{"formula": "trigonal Tl2SnF6 (thallium tin fluoride)", "sg": "#164", "xc": "DFT-PBEsol", "formation energy from the elements [eV per atom]": -2.2}
{"formula": "rhombohedral B1 C7 N1 Si7", "sg": "#160", "xc": "DFT-r2SCAN", "formation energy from the elements [eV per atom]": -0.3}
{"formula": "tetragonal Ag2 K1 S4 Sb1", "sg": "#121", "xc": "DFT-r2SCAN", "formation energy from the elements [eV per atom]": -0.5}
{"formula": "tetragonal Ag2BeTe2 (silver beryllium telluride)", "sg": "#115", "xc": "DFT-r2SCAN", "formation energy from the elements [eV per atom]": -0.1}
{"formula": "FeIrSi", "sg": "P-62m", "xc": "DFT-r2SCAN", "formation energy from the elements [eV per atom]": -0.4}
{"formula": "Tl2O", "sg": "R-3m", "measured": "formation enthalpy -178 kJ/mol (hexagonal, 298 K)", "xc": "HSE06+D3", "formation energy from the elements [eV per atom]": -0.5}
{"formula": "orthorhombic CsGaH2 (cesium gallium hydride)", "sg": "#63", "xc": "DFT-r2SCAN", "formation energy from the elements [eV per atom]": -0.3}
{"formula": "tetragonal Ba1 Na2 O1 S4 U1", "sg": "#83", "xc": "DFT-r2SCAN", "formation energy from the elements [eV per atom]": -1.9}
{"formula": "Ni2Be2Si", "sg": "P-4c2", "xc": "DFT-r2SCAN", "formation energy from the elements [eV per atom]": -0.1}
{"formula": "tetragonal I2 Sb1", "sg": "#125", "xc": "r2SCAN+D4", "formation energy from the elements [eV per atom]": -0.2}
{"formula": "Li2Ti4N5", "sg": "P-3m1", "xc": "DFT-r2SCAN", "formation energy from the elements [eV per atom]": -1.6}
{"formula": "orthorhombic Ba2PdTe4 (barium palladium telluride)", "sg": "#71", "xc": "r2SCAN+rVV10", "formation energy from the elements [eV per atom]": -1.3}
{"formula": "CuGaSi2As4", "sg": "I-4", "xc": "DFT-r2SCAN", "formation energy from the elements [eV per atom]": -0.2}
{"formula": "orthorhombic P1 Pd6 Si1", "sg": "#38", "xc": "DFT-r2SCAN", "formation energy from the elements [eV per atom]": -0.5}
{"formula": "LuGaS2", "sg": "R3m", "xc": "DFT-r2SCAN", "formation energy from the elements [eV per atom]": -1.5}
{"formula": "orthorhombic Br2 F1 Sc1", "sg": "#71", "xc": "r2SCAN+rVV10", "formation energy from the elements [eV per atom]": -2.7}
{"formula": "monoclinic Br4 F2 Nb1 Rb2", "sg": "#12", "xc": "r2SCAN+rVV10", "formation energy from the elements [eV per atom]": -2.1}
{"formula": "monoclinic PrCuS2 (praseodymium copper sulfide)", "sg": "#14", "xc": "DFT-r2SCAN", "formation energy from the elements [eV per atom]": -1.6}
{"formula": "NaLi2Au4", "sg": "I4/mmm", "xc": "DFT-r2SCAN", "formation energy from the elements [eV per atom]": -0.4}
{"formula": "CrPS3", "sg": "C2/m", "xc": "r2SCAN+rVV10", "formation energy from the elements [eV per atom]": -0.6}
{"formula": "trigonal H1 Hf2 N1", "sg": "#156", "xc": "DFT-r2SCAN", "formation energy from the elements [eV per atom]": -1.3}
{"formula": "orthorhombic CaSnO3 (calcium tin oxide)", "sg": "#74", "xc": "DFT-r2SCAN", "formation energy from the elements [eV per atom]": -2.5}
{"formula": "monoclinic K5V3F20 (potassium vanadium fluoride)", "sg": "#14", "xc": "r2SCAN+rVV10", "formation energy from the elements [eV per atom]": -3.1}
{"formula": "MgNi2H4", "sg": "I4/mmm", "xc": "DFT-r2SCAN", "formation energy from the elements [eV per atom]": 0.0}